DFT results

formula & symmetry & theory & remark & result \\
\hline
As$_{2}$Te$_{2}$S & R$\bar{3}$m & rev-vdW-DF2 & - & total spin moment per formula unit 0.00 μB \\
CaPdGa & Pnma & r2SCAN meta-GGA & - & magnetic moment per formula unit 0.00 μB \\
Sr$_{24}$Hf$_{3}$TcO$_{32}$ & Pm$\bar{3}$m & HSEsol & the magnetic order is undecided & net magnetic moment per formula unit 3.0 μB \\
SrMg$_{4}$Ga$_{2}$ & Cmmm & revTPSS & - & magnetic moment 0.00 μB per formula unit \\
Ba$_{4}$ZrRu$_{3}$O$_{12}$ & R$\bar{3}$m & HISS & other calculations of this phase find no net moment & net magnetic moment 4.0 μB per formula unit \\
BaMgTi$_{2}$O$_{6}$ & R3 & r2SCAN meta-GGA & - & magnetic moment 0.00 μB per formula unit \\
CrFePd4 & P4/mmm & r2SCAN meta-GGA & - & net magnetic moment per formula unit 0.00 μB \\
Re$_{2}$S$_{4}$Cl$_{5}$ & P1 & r2SCAN+rVV10 & another spin order may be lower & magnetic moment 1.00 μB per formula unit \\